Simulation summary

C4H7BrINSe2 (Cc)
functional: PBEsol
cell volume V: 944.6 Å³
number of formula units Z: 4

Al2B2N3Sb (P-6m2)
functional: rVV10
unit-cell volume (8 atoms): 117.0 Å³

ZrNb2N3 (P-3m1)
functional: PW91
cell volume V (Z = 1): 67.26 Å³

Na4Zr3S8 (R-3m)
functional: r²SCAN
cell volume V (hexagonal axes): 1060 Å³
number of formula units Z: 3

Pb3HgTe4 (R-3m)
functional: r²SCAN
cell volume (hexagonal axes): 795.1 Å³
number of formula units Z: 3

Sc2Mg12N3 (P-3m1)
functional: PBEsol
unit cell volume (17 atoms): 314.5 Å³

Cu2InAlSe2S2 (C2)
functional: r²SCAN
unit-cell volume: 341.4 Å³
number of atoms in the cell: 16

BaSr3IrS6 (R-3c)
functional: PBEsol
unit-cell volume (hexagonal axes): 1569 Å³
number of formula units Z: 6

KIrF6 (R-3m)
functional: PBEsol
unit cell volume (hexagonal axes): 370.9 Å³
number of atoms in the cell: 24

CoV2Se4 (C2/m)
functional: r²SCAN
cell volume: 264.5 Å³
number of atoms in the cell: 14

Na2Mg(CO3)2 (R-3)
functional: r²SCAN
conventional cell volume (hexagonal axes, Z = 3): 339.9 Å³
volume per atom: 10.30 Å³

γ′-Fe4N
functional: r²SCAN
unit cell volume: 54.50 Å³
number of formula units Z: 1

LaYSn2 (P4/mmm)
functional: HISS
cell volume V (4 atoms): 114.7 Å³

Ni2Si (Fm-3m)
functional: HSE06
unit cell volume (12 atoms): 144.6 Å³

CsCuS4 (P212121)
functional: r²SCAN
unit-cell volume (24 atoms): 642.5 Å³

A15 W
functional: GFN1-xTB (tight binding)
unit-cell volume: 141.7 Å³
number of atoms in the cell: 8

CdSeO3 (Pnma)
functional: PBE
volume of the conventional unit cell: 287.2 Å³
number of formula units Z: 4

V8AlSn (R-3m)
functional: PBE
unit cell volume (hexagonal axes, 30 atoms): 432.3 Å³
volume per atom: 14.41 Å³

V3Ni3Sb4 (I-4)
functional: PBE
volume of the unit cell: 693.2 Å³
number of formula units Z: 4

NaCu7Ti2Se8 (P-4m2)
functional: r²SCAN
unit cell volume (Z = 1): 376.6 Å³
volume per atom: 20.92 Å³

Ba5O4 (I4/m)
functional: r²SCAN
cell volume (Z = 2): 437.8 Å³

Li5ReO6 (C2/m)
functional: r²SCAN
cell volume V (Z = 2): 205.0 Å³
volume per atom: 8.540 Å³

TaC (P63mc)
functional: PET-OMat-S (machine-learned potential)
volume of the conventional unit cell (12 atoms): 169.6 Å³
volume per atom: 14.13 Å³

ZrPdGa (P63/mmc)
functional: HSE06
unit-cell volume (6 atoms): 102.3 Å³

SnTeS4 (P-1)
functional: rev-vdW-DF2
unit cell volume: 575.6 Å³
number of formula units Z: 4

PtNi7Si8 (Cm)
functional: PBE
cell volume (32 atoms): 404.5 Å³
volume per atom: 12.64 Å³

Hf2S3Se (Pm)
functional: r2SCAN+D3(BJ)
unit cell volume (12 atoms): 277.4 Å³
volume per atom: 23.12 Å³

MoSeTe (P-6m2)
functional: rev-vdW-DF2
volume of the unit cell: 136.8 Å³
number of formula units Z: 2

In4Ga2PAs5 (C2)
functional: PBEsol
unit cell volume (24 atoms): 620.0 Å³
volume per atom: 25.83 Å³

monoclinic RbTaO3
functional: r²SCAN
unit cell volume (Z = 8): 666.4 Å³

Cr5S8 (C2/m)
functional: r²SCAN
cell volume (Z = 2): 512.5 Å³

Ta2Nb3Te4 (Cm)
functional: PBEsol
conventional cell volume: 381.2 Å³
number of formula units Z: 2